formula; symmetry; system; functional; remark; formation energy with Fermi level in mid gap [eV]
NaPrTe2; Fd-3m; interstitial H, in the growth that favours it most; r2SCAN+rVV10 with HSE06 band edges; -; 1.75
RbSmO2; R-3m; F on O's site, in the growth that favours it most; r2SCAN with HSE06 band edges; further charges may be stable; -0.18
monoclinic ordered Sc2Se0.5S2.5; C2/m; N_S defect, 4i site at (0.34, 0, 0.67), under the growth conditions most favorable for the defect; r2SCAN with HSE06 band edges; -; 1.85
monoclinic lutetium bismuth oxide LuBiO3; C2/c; Bi_Lu defect, Wyckoff position 4c at (0.25, 0.25, 0), growth conditions giving the defect its lowest formation energy; r2SCAN with HSE06 band edges; further charges may be stable; 0.54
tetragonal ordered Mg0.5Cd0.5Se; P-4m2; H_i defect, in the growth regime where the defect forms most readily; r2SCAN+rVV10 with HSE06 band edges; -; 1.71
monoclinic CaMg(AsO4)F; C2/c; Al_Mg defect, in the growth regime where the defect forms most readily; r2SCAN with HSE06 band edges; -; -0.20
rhombohedral Ga3O3(PO4); R3m; O_i defect, in the growth regime where the defect forms most readily; r2SCAN with HSE06 band edges; -; 4.05
monoclinic strontium calcium hafnium oxide SrCa3Hf4O12; Pm; Va_Ca defect, 1b site (0.5, 0.5, 0.41), under growth conditions most favorable to the defect; r2SCAN with HSE06 band edges; -; 0.12